trigonal mercury zinc selenide HgZn₅Se₆ in P3m1, trigonal
functional: PET-MAD-S 1.6+D3(BJ) (machine-learned potential)
bulk modulus: 60 GPa